Simulation summary

Formula, Space group, Functional, Result
tetragonal Te, "I4_1/acd, tetragonal", PBE, unit cell volume 542.4 Å³; number of atoms in the cell 16
tetragonal LaPtGeN, "P4/nmm, tetragonal", vdW-DF3-opt2, unit-cell volume (8 atoms) 140.1 Å³
monoclinic BaNi2GeAs, "C2/m, monoclinic", PBEsol, unit-cell volume (20 atoms) 391.4 Å³
rhombohedral Cu2NiAg, "R3m, rhombohedral", EAM (force field), unit cell volume (hexagonal axes) 160.1 Å³; number of formula units Z 3
orthorhombic CSiGe2, "Pmm2, orthorhombic", GAM, cell volume 65.81 Å³; number of formula units Z 1
triclinic V2O5, "P-1, triclinic", PBE+D3(BJ), unit cell volume (Z = 2) 184.0 Å³; volume per atom 13.14 Å³
cubic La2O3, -, RPBE, volume of the conventional unit cell 1521 Å³; number of formula units Z 16
Si3SbBr, P3m1, r2SCAN+rVV10, unit cell volume 131.5 Å³; number of formula units Z 1